Y2Sc3In4 [Pnma] / r²SCAN / energy above the convex hull: 0.0 meV per atom / E$_{coh}$: 3.90 eV/atom / DOS at E$_{F}$: 0.70 per eV per atom / unrenormalized Sommerfeld coefficient γ$_{0}$: 14.94 mJ/(mol K²) / calculated density: 5.57 g/cm³
LaAg6Sn6 [Immm] / r²SCAN / energy above the convex hull: 74 meV per atom / E$_{coh}$: 3.24 eV/atom / DOS at E$_{F}$: 0.33 per eV per atom / unrenormalized Sommerfeld coefficient γ$_{0}$: 10.0 mJ/(mol K²) / calculated density: 8.53 g/cm³ / DFT+SOC formation energy: -0.107 eV/atom
Zn$_{2}$Pt$_{2}$ZrSr [P$\bar{3}$m1] / r²SCAN / energy above the convex hull: 47 meV per atom / E$_{coh}$: 4.43 eV/atom / DOS at E$_{F}$: 0.64 per eV per atom / unrenormalized Sommerfeld coefficient γ$_{0}$: 9.00 mJ/(mol K²) / calculated density: 9.35 g/cm³ / DFT+SOC formation energy: -0.788 eV/atom
Al$_{5}$Cr$_{2}$Zr [I4/mmm] / r²SCAN / energy above the convex hull: 51 meV per atom / E$_{coh}$: 4.16 eV/atom / DOS at E$_{F}$: 0.36 per eV per atom / unrenormalized Sommerfeld coefficient γ$_{0}$: 6.88 mJ/(mol K²) / calculated density: 4.32 g/cm³
Ga$_{2}$AuAgBa [Imm2] / r²SCAN / energy above the convex hull: 29 meV per atom / E$_{coh}$: 3.29 eV/atom / DOS at E$_{F}$: 0.34 per eV per atom / unrenormalized Sommerfeld coefficient γ$_{0}$: 4.05 mJ/(mol K²) / calculated density: 8.32 g/cm³ / DFT+SOC formation energy: -0.494 eV/atom
MgYGe [Pnma] / r²SCAN / energy above the convex hull: 50 meV per atom / E$_{coh}$: 3.94 eV/atom / DOS at E$_{F}$: 0.45 per eV per atom / unrenormalized Sommerfeld coefficient γ$_{0}$: 3.18 mJ/(mol K²) / calculated density: 4.67 g/cm³
Pd$_{7}$Zr$_{3}$Si$_{4}$ [C2/m] / r²SCAN / energy above the convex hull: 45 meV per atom / E$_{coh}$: 5.46 eV/atom / DOS at E$_{F}$: 0.49 per eV per atom / unrenormalized Sommerfeld coefficient γ$_{0}$: 16.1 mJ/(mol K²) / calculated density: 8.52 g/cm³
AuRu$_{2}$La$_{5}$ [I4/mcm] / r²SCAN / energy above the convex hull: 20 meV per atom / E$_{coh}$: 4.91 eV/atom / DOS at E$_{F}$: 0.70 per eV per atom / unrenormalized Sommerfeld coefficient γ$_{0}$: 13.20 mJ/(mol K²) / calculated density: 8.24 g/cm³ / DFT+SOC formation energy: -0.456 eV/atom
La2PdSi2 [C2/m] / r²SCAN / energy above the convex hull: 8 meV per atom / E$_{coh}$: 5.18 eV/atom / DOS at E$_{F}$: 0.43 per eV per atom / unrenormalized Sommerfeld coefficient γ$_{0}$: 5.00 mJ/(mol K²) / calculated density: 6.12 g/cm³
FeSc$_{2}$C$_{2}$ [C2/m] / r²SCAN / energy above the convex hull: 32 meV per atom / E$_{coh}$: 6.04 eV/atom / DOS at E$_{F}$: 0.35 per eV per atom / unrenormalized Sommerfeld coefficient γ$_{0}$: 4.10 mJ/(mol K²) / calculated density: 4.21 g/cm³
Ga$_{9}$Ca$_{3}$Ge$_{2}$ [Immm] / r²SCAN / energy above the convex hull: 100 meV per atom / E$_{coh}$: 3.17 eV/atom / DOS at E$_{F}$: 0.33 per eV per atom / unrenormalized Sommerfeld coefficient γ$_{0}$: 11.1 mJ/(mol K²) / calculated density: 5.30 g/cm³
Ba5Sr6Ca [Immm] / r²SCAN / energy above the convex hull: 9 meV per atom / E$_{coh}$: 1.93 eV/atom / DOS at E$_{F}$: 0.71 per eV per atom / unrenormalized Sommerfeld coefficient γ$_{0}$: 19.9 mJ/(mol K²) / calculated density: 2.91 g/cm³
Ga$_{4}$IrRh$_{3}$ [P4/mmm] / r²SCAN / energy above the convex hull: 0.0 meV per atom / E$_{coh}$: 5.01 eV/atom / DOS at E$_{F}$: 0.37 per eV per atom / unrenormalized Sommerfeld coefficient γ$_{0}$: 7.04 mJ/(mol K²) / calculated density: 11.89 g/cm³ / DFT+SOC formation energy: -0.648 eV/atom
ZnRb$_{3}$O$_{3}$ [C2/m] / r²SCAN / energy above the convex hull: 64 meV per atom / E$_{coh}$: 3.03 eV/atom / DOS at E$_{F}$: 0.29 per eV per atom / unrenormalized Sommerfeld coefficient γ$_{0}$: 4.83 mJ/(mol K²) / calculated density: 4.37 g/cm³
InZn$_{2}$Rh [I4/mmm] / r²SCAN / energy above the convex hull: 100 meV per atom / E$_{coh}$: 2.98 eV/atom / DOS at E$_{F}$: 0.27 per eV per atom / unrenormalized Sommerfeld coefficient γ$_{0}$: 2.52 mJ/(mol K²) / calculated density: 9.40 g/cm³
GaCuLa$_{2}$ [P4/mmm] / r²SCAN / energy above the convex hull: 76 meV per atom / E$_{coh}$: 4.01 eV/atom / DOS at E$_{F}$: 0.79 per eV per atom / unrenormalized Sommerfeld coefficient γ$_{0}$: 7.40 mJ/(mol K²) / calculated density: 6.68 g/cm³